Calculations on MnAgAu4Al2 (R-3m, #166) with DFT (r2SCAN) yield a bare plasma frequency ω_pl of 5.82 eV, a square root of the mean-square Fermi velocity of 8.35 ×10⁵ m/s, an electrical resistivity times electron MFP of 13.5 ×10⁻¹⁶ Ω m², a smallest principal plasma frequency of 5.02 eV, a ħω_p (max) of 6.18 eV and a resistivity × MFP along the best axis of 12.1 ×10⁻¹⁶ Ω m². With DFT (r2SCAN), we obtain for RbC2AsO6 (C2/c, #15) an effective mass m_n* for electrons 14° away from the c axis of 2.5 mₑ, an effective mass of electrons along the crystallographic b axis of 20 mₑ and a CB effective mass m_e* at 14° from the a* direction of 22 mₑ. Calculations on FrCuO2 (Cmcm) with PBEsol+U yield an elastic Debye temperature θ_D of 164.3 K. Calculations on tetragonal Ruddlesden–Popper La4310 with DFT (r2SCAN) yield a μ_0M_s of 0.049 T and a Fermi-level spin polarization of 27 %. With DFT (r2SCAN), we obtain for Co5PdS8 (F-43m, #216) a computed band gap of 0.00 eV. Calculations on P2S7 (0 1 0) (P21/c, #14) (top layer S, then S, S, S and S, from the bulk band edges) with hybrid DFT (HSE06) yield a surface ionization energy of 6.77 eV. With r2SCAN+rVV10, we obtain for Rb2GeBr4 (I4/mmm) an electron effective mass m_n* (density of states) of 0.89 mₑ, a N_c at 300 K of 2.1e+19 per cm³, an energy separation to the next conduction band of 0.00 eV, a hole eff. mass of 0.15 mₑ, a hole density-of-states effective mass of 0.59 mₑ and a N_v at 300 K of 1.1e+19 per cm³. With r2SCAN+rVV10, we obtain for Sr5Bi3H (I4/mcm, #140) an energy above the ground-state hull of 0.0 meV/atom, a crystal binding energy relative to isolated atoms of 3.26 eV atom⁻¹, a volumetric mass density of 5.84 g/cm3 and a ΔE_f with SOC of -1.057 eV atom⁻¹. With mBEEF, we obtain for La4GaSb (C2/c) a density of electronic states g(E) within roughly 0.4 eV on either side of the Fermi level of 1.039 states/eV per atom. With r2SCAN+U+rVV10, we obtain for Tl3MnIn3I8 (R-3m, #166) a formation energy of -0.61 eV atom⁻¹. Calculations on Ti4CuAuN2 (P-6m2) with DFT (r2SCAN) yield a volume-normalized absorption cross section of a small nanosphere in water (400–700 nm) of 16 μm²/μm³ and a volume-normalized absorption cross section of a small nanosphere in water (700–1350 nm) of 5.1 μm²/μm³. With DFT (r2SCAN), we obtain for pyrochlore Lu2Ru2O7 (2 1 1) (on: cation) (remark: with the H2O split) an energy change upon H2O adsorption on a metal or metalloid ion of -1.80 eV. With G0W0 from r2SCAN, we obtain for BeZnSi2P4 (I-4, #82) a G₀W₀ conduction-band complexity factor of 3.9, a G0W0 electron effective mass along the lightest direction of 0.36 mₑ, a maximum eigenvalue of the G0W0 electron effective mass tensor of 0.40 mₑ, an assured G₀W₀ conduction-band complexity factor of 1.5 and an assured conduction-band density of states effective mass in the G0W0 approximation of 0.52 mₑ. Calculations on La3Ge7 (Cmmm, #65) with DFT (r2SCAN) yield a partial DOS of La 5d states at E_F per eV and La atom of 0.36, a partial DOS of La 4f states at E_F per eV and La atom of 0.11, a partial DOS of Ge 4s states at E_F per eV and Ge atom of 0.044 and a partial DOS of Ge 4p states at E_F per eV and Ge atom of 0.39. With DFT (PBEsol), we obtain for ε-cobalt (P4132, #213) a room-temperature resistivity of 4.7 μΩ cm. When Co (P63/mmc) is measured, the resistivity is 5.6 μΩ cm (298 K). Calculations on orthorhombic bismuth metasilicate (Cmc21, #36) with hybrid DFT (HSE06) yield a computed E_g (direct) of 4.02 eV. Calculations on Ti8NbGa2SbH3 (P4/mmm, #123) with DFT (PBEsol) yield a volumetric mass density of 6.17 g/cm3, an energy relative to competing phases of 41 meV/atom and a N(E_F) of 0.98 per eV per atom. With r2SCANh, we obtain for SrBe(CN2)2 (I4/mcm, #140) a computed E_g (direct) of 4.40 eV, a computed band-gap energy (incl. SOC) of 3.74 eV, a volumetric mass density of 2.99 g/cm3 and an energy relative to competing phases of 34 meV/atom. With DFT (r2SCAN), we obtain for CuIrS2 (C2/m, #12) a Bader volume averaged over Cu sites of 14.7 Å3, a Bader volume averaged over Ir sites of 15.6 Å3 and a Bader volume averaged over S sites of 18.2 Å3. Calculations on Na3MnH6 (R-3, #148) ((11-20)-plane biaxial strain: -3.6%) with DFT (r2SCAN) (remark: without LO-TO splitting) yield a maximum zone-center phonon frequency (no LO-TO splitting) of 1845 cm⁻¹. Calculations on PtSe2(0001) on a SiO2(101) [P41212] substrate with r2SCAN+rVV10 with HSE06 band edges (remark: this method failed a lab check: a barrier's change between two metals on one substrate) yield an electron barrier height of 3.30 eV and a hole barrier height of 4.25 eV. With r2SCAN+D3(BJ), we obtain for a sheet of TiF (R-3m) (4 layers) a cleaving energy of 0.47 J/m2. With DFT (PBEsol), we obtain for CsKScBiTe4 (P2/m) (remark: doubtful) a conduction-band effective mass of 0.21 mₑ. Calculations on Cs2NaMn(CN)6 (P21/c, #14) with DFT (r2SCAN) yield an rms vibrational amplitude of cesium along a single axis at T = 0 K of 0.057 Å, an rms vibrational amplitude of sodium along a single axis at T = 0 K of 0.070 Å, an rms vibrational amplitude of manganese along a single axis at T = 0 K of 0.048 Å, an rms vibrational amplitude of carbon along a single axis at T = 0 K of 0.073 Å and an rms vibrational amplitude of nitrogen along a single axis at T = 0 K of 0.090 Å. Calculations on ZrTi4N6 (Cmcm, #63) with DFT (r2SCAN) yield an atomic volume of 10.1 Å³/atom. Calculations on the (10-11) surface of Sr6BiAl(BO3)6 (R-3) with DFT (r2SCAN) yield a surface energy per unit area of 1.09 J/m2. Calculations on Sr2MnZrO6 (Fm-3m, #225) with r2SCAN+U yield a volumetric mass density of 5.58 g/cm3. With DFT (r2SCAN), we obtain for GaAlAsP (1 1 0) (I212121, #24) a surface energy per unit area of 0.88 J/m2. Calculations on NaNbS2 (P63/mmc, #194) with DFT (r2SCAN) yield a maximum polar-mode LO frequency ω_LO of 417 cm⁻¹. With DFT (r2SCAN), we obtain for BaPaNbO6 (P-31c, #163) a distance between the nearest niobium and oxygen atoms of 2.00 Å, a distance between the nearest protactinium and oxygen atoms of 2.17 Å and a distance between the nearest barium and oxygen atoms of 2.74 Å. Calculations on GaMoO4 (1 1 0) (I41md, #109) (top layer 2 O, then GaMo, from the bulk band edges) with r2SCAN+U yield a CBM depth below vacuum of 4.83 eV. With vdW-DF3-opt2, we obtain for PrNi5 (P6/mmm) (remark: 4f moments left out) a magnetic moment of 0.23 μ_B/atom.